r2SCAN run on MgCdHg₂S₄ in P4mm finished: cell volume V = 162.3 Å³, number of formula units Z = 1, volume per atom = 20.29 Å³
LDA run on K₂LaBiS₄ in P2/m finished: cell volume V = 212.4 Å³, number of formula units Z = 1
r2SCAN+rVV10 run on CaMnSn in P4/nmm finished: cell volume V = 148.7 Å³, number of formula units Z = 2, volume per atom = 24.78 Å³
r2SCAN run on WSi in P4/nmm finished: cell volume V = 55.96 Å³, number of atoms in the cell = 4